Simulation summary

| Crystal | Symmetry | System | Functional | Calculated energy band gap [eV] |
|---|---|---|---|---|
| mercury cadmium zinc telluride (Hg2Cd2ZnTe5) | I-4m2, No. 119 | - | r2SCAN+rVV10 | 0.46 |
| TiEuSiO5 | C2/c, No. 15 | - | hybrid DFT (HSE06) | 0.67 |
| TaWZr2S8 | P3m1 | - | HSE06+D3(BJ) | 0.00 |
| C12H10CoN6O6 | P21/c | - | hybrid DFT (HSE06) | 3.79 |
| Sc2O5Se | P21/c, No. 14 | - | hybrid DFT (HSE06) | 5.82 |
| C4H14F6N2O6P2U2 | P21/c, No. 14 | - | r2SCAN+rVV10 | 0.94 |
| rhodium bromide (RhBr3) | C2/m, No. 12 | at 2 GPa | HSEsol | 2.45 |
| C20H17ClN2O4 | P1, No. 1 | - | optB88-vdW | 3.29 |